Simulation summary

NiPd5As4 (C2/m) by r²SCAN => unscreened Drude plasma frequency ħω_p 4.43 eV, unscreened plasma energy (minimum over polarisation directions) 3.87 eV, lowest-energy plasmon 16.75 eV, plasmonic figure of merit −ε′/ε″ at 633 nm 0.52, total solar absorptance of an opaque surface 35 %, luminous transmittance T_lum for a 10 nm thin film 28 %
YNi4Cu8 (C2/m) by PBEsol => mean density of states in a window of roughly ±0.4 eV centred on E_F 0.618 states/eV per atom
monoclinic BiMg₃ClI₂ (Pm, no. 6) by r²SCAN => lowest ω_opt(Γ) (< 0 if imaginary) 28.92 1/cm
hexagonal Zr₅As₃S (P6₃/mcm, no. 193) by r²SCAN => n(Zr 4d) per atom summed over filled states 3.2, barycentre of the filled part of the Zr 4d band referenced to the Fermi energy -2.73 eV, n(As 4s) per atom summed over filled states 1.5, barycentre of the filled part of the As 4s band referenced to the Fermi energy -12.02 eV, n(As 4p) per atom summed over filled states 3.7, barycentre of the filled part of the As 4p band referenced to the Fermi energy -4.14 eV
rhombohedral Sr₆ScGaB₆O₁₈ (R-3, no. 148), temperature: 300 K by r²SCAN => lattice thermal conductivity along the a axis within a single 100 nm grain 1.9 W/mK, b-axis κ_ph within one 100 nm crystallite 1.9 W/mK, grain-interior phonon thermal conductivity parallel to c at 100 nm grain size 2.5 W/mK
Na2TlNpS4 (P2/m) by r²SCAN => n(S 3p) per atom summed over filled states 4.6, occupied S 3p band center relative to the valence band maximum -2.30 eV
ScCoAl5 (P4/mmm) by r²SCAN => compression modulus 109 GPa
rhombohedral Al₄NiRh₂ (R-3m, no. 166) by PBEsol+DMFT => largest lasting magnetic moment of any d shell in the paramagnetic regime 0.023 μ_B, highest instantaneous on-site magnetic moment of the d electrons 1.077 μ_B, quasiparticle mass enhancement factor m*/m_b 1.080
Ta4Au (Fmmm), -3% biaxial strain in the (010) plane by HSE06 => mean density of states in a window of roughly ±0.2 eV centred on E_F 0.730 states/eV per atom, E_strain 34.52 meV/atom, average in-plane stress (tensile positive) -10.18 GPa
tetragonal Ti₂Ca₂As₂OCl₂ (I4/mmm, no. 139) by PBEsol+DMFT => theoretical bandgap 0.00 eV
Ba4InNbO8 (Cmmm), (111) surface, ending in O over 2 Ba, from the bulk band edges by r²SCAN => surface ionisation energy 4.00 eV
monoclinic CoVY₂Si₂C (Cm, no. 8) by r²SCAN => C_abs/V of a small sphere in water (400–700 nm) 14 μm²/μm³, C_abs/V of a small sphere in water (700–1350 nm) 4.7 μm²/μm³
cubic Mn₃GeB (Pm-3m, no. 221) by r²SCAN => crystallographic density D_x 5.97 g/cm^3, decomposition energy (negative if stable) 218 meV/atom, cohesive energy per atom 4.03 eV atom⁻¹, density of states at the Fermi energy 0.47 per eV per atom
orthorhombic Ga₂CoY₅ (Pbam, no. 55) by r²SCAN => Ga quadrupolar coupling magnitude 32.3 MHz, highest ν_NQR(Ga) 16.1 MHz
trigonal CaCs₃Ge₂Cl₉ (P-3m1, no. 164) by r²SCAN+rVV10 => electron DOS effective mass 0.64 m_e, conduction band effective density of states N_c at 300 K 1.3e+19 cm⁻³, CB1–CB2 separation 0.10 eV, hole mass 0.62 m_e, density of states effective mass of holes 0.58 m_e, effective density of states in the valence band at 300 K 1.1e+19 cm⁻³
tetragonal SnVTa (I4mm, no. 107) by r²SCAN => mean Bader charge on tantalum atoms 0.14 e, mean Bader charge on vanadium atoms 0.44 e, mean Bader charge on tin atoms -0.58 e